Computed values

| formula | symmetry | method | result |
|---|---|---|---|
| Pt5Ag | P4/mmm | r²SCAN | abs(m_spin) on Pt (SOC) 0.00 μB; total spin moment M_spin with spin–orbit coupling (SOC) 0.00 μB per formula unit |
| Am3Bi intermetallic | P63/mmc | r²SCAN+rVV10 | abs(m_spin) on Am (SOC) 6.72 μB; abs(m_spin) on Bi (SOC) 0.17 μB; total spin moment M_spin with spin–orbit coupling (SOC) 21.88 μB per formula unit |